First-principles data

Task: estimate the r2SCAN meta-GGA result for LaMnRuP2 [I-4m2].
Answer: unit cell volume 169.4 Å³ and number of formula units Z 2

Task: estimate the DFT (PBE) result for Pb2TiZrO6 [No. 123].
Answer: unit cell volume (10 atoms) 135.6 Å³

Q: What does MACE-MPA-0 (machine-learned potential) give for Sn2GeSiS8 [No. 35]?
A: The unit cell volume is 521.2 Å³, the number of formula units Z is 2 and the volume per atom is 21.71 Å³.

Q: What does rev-vdW-DF2 give for GeSc4Te7 [P-3m1]?
A: The unit cell volume (Z = 1) is 350.1 Å³ and the volume per atom is 29.18 Å³.

Q: What does r2SCAN meta-GGA give for B2 RuAl [Pm-3m]?
A: The unit cell volume (Z = 1) is 26.60 Å³ and the volume per atom is 13.30 Å³.

Q: What does r2SCAN meta-GGA give for zinc gallium selenide [No. 227]?
A: The unit cell volume is 1225 Å³, the number of formula units Z is 8 and the volume per atom is 21.87 Å³.

Q: What does HSEsol give for LaY3Hf2Ta2N10 [P1]?
A: The unit cell volume (Z = 1) is 231.7 Å³ and the volume per atom is 12.87 Å³.

Task: estimate the HISS result for C54-titanium disilicide.
Answer: unit cell volume 328.0 Å³ and number of atoms in the cell 24

Q: What does rev-vdW-DF2 give for 1T-platinum(IV) sulfide?
A: The unit cell volume is 54.50 Å³, the number of formula units Z is 1 and the volume per atom is 18.17 Å³.

Q: What does r2SCAN+rVV10 give for GaAl3N2Sb2 [No. 6]?
A: The unit cell volume is 147.8 Å³ and the number of atoms in the cell is 8.

Q: What does r2SCAN meta-GGA give for Ag3InF6 [P21/c]?
A: The unit cell volume is 296.0 Å³ and the number of formula units Z is 2.

Q: What does HSE06 hybrid DFT give for Ba2HfZrF12 [No. 21]?
A: The unit cell volume is 480.1 Å³, the number of atoms in the cell is 32 and the volume per atom is 15.00 Å³.